Computed values

Q: What does SCAN give for AlBSb₂ (No. 160)?
A: The unit cell volume (hexagonal axes, Z = 3) is 284.3 Å³ and the volume per atom is 23.70 Å³.

Task: estimate the MACE-MPA-0 (machine-learned potential) result for CSi₅ (No. 44) (remark: doubtful: it relaxed to a cell whose proportions differ from the given one's by over 8%).
Answer: cell volume (12 atoms) 195.8 Å³

Q: What does WC give for Sr₃CaGa₂ (No. 123)?
A: The unit cell volume is 201.8 Å³ and the number of formula units Z is 1.

Q: What does LDA give for Y2Ir3Rh (R-3m)?
A: The unit-cell volume (hexagonal axes, 18 atoms) is 309.2 Å³.

Q: What does r2SCAN+rVV10 give for SrSn₃ (No. 166)?
A: The unit cell volume (hexagonal axes, 48 atoms) is 1378 Å³.

Q: What does r2SCAN+rVV10 give for LiTiCoSi (No. 216)?
A: The unit-cell volume (16 atoms) is 184.2 Å³.

Task: estimate the r2SCAN result for Cd4Zn4Se3Te5 (Pm).
Answer: conventional cell volume 469.7 Å³ and number of formula units Z 1

Task: estimate the PBEsol result for Mg₄NiCu (No. 97).
Answer: unit-cell volume 205.6 Å³, number of atoms in the cell 12 and volume per atom 17.14 Å³

Task: estimate the PET-OMat-S (machine-learned potential) result for Rh₃Ni₃Ru₂Al₈ (No. 99).
Answer: unit cell volume (16 atoms) 207.6 Å³ and volume per atom 12.97 Å³

Q: What does vdW-DF-cx give for Ag₂CdSiSe₃Te (No. 8)?
A: The unit cell volume is 415.0 Å³ and the number of formula units Z is 2.

Task: estimate the r2SCAN result for Rb2W3O9(TeO3) (P31c).
Answer: volume of the conventional unit cell (Z = 2) 566.3 Å³

Q: What does optB86b-vdW give for LiOH (P4/nmm)?
A: The unit cell volume is 53.40 Å³ and the number of atoms in the cell is 6.

Task: estimate the PBEsol result for RuPtAgAl (P42/mmc).
Answer: cell volume 117.0 Å³ and number of atoms in the cell 8

Task: estimate the r2SCAN result for galena (PbS) (Fm-3m).
Answer: unit-cell volume 213.2 Å³, number of atoms in the cell 8 and volume per atom 26.65 Å³

Task: estimate the AM05 result for Sc₃SnO (No. 221).
Answer: cell volume (Z = 1) 85.71 Å³ and volume per atom 17.14 Å³

Task: estimate the r2SCAN+rVV10 result for GeSb (germanium antimonide) (No. 12).
Answer: unit cell volume 676.6 Å³ and number of formula units Z 12

Q: What does r2SCAN give for Sr₂CdIrO₆ (No. 14)?
A: The unit cell volume (Z = 2) is 271.4 Å³.

Task: estimate the r2SCAN result for Cr3Co7 (C2/m) (remark: doubtful: a missing or small moment may come from starting with too little spin, or none).
Answer: unit cell volume (Z = 2) 205.6 Å³ and volume per atom 10.28 Å³

Task: estimate the r2SCAN result for Ta₄Ge₃P (No. 5).
Answer: unit cell volume (Z = 2) 275.7 Å³

Q: What does r2SCAN give for Ta₄GaC₃ (No. 194)?
A: The conventional cell volume is 202.9 Å³ and the number of formula units Z is 2.

Task: estimate the MACE-MPA-0 (machine-learned potential) result for Pb₂HfZrO₆ (No. 123).
Answer: unit-cell volume 146.4 Å³ and number of atoms in the cell 10

Task: estimate the LDA result for Ge2S3 (R-3m).
Answer: cell volume V (hexagonal axes) 273.1 Å³ and number of atoms in the cell 15

Task: estimate the r2SCAN+D3(BJ) result for PtNO₂F₆ (No. 65).
Answer: cell volume 249.0 Å³, number of atoms in the cell 20 and volume per atom 12.45 Å³

Task: estimate the SG4 result for Ca₂AlTaO₆ (No. 225).
Answer: cell volume V (Z = 4) 450.7 Å³ and volume per atom 11.27 Å³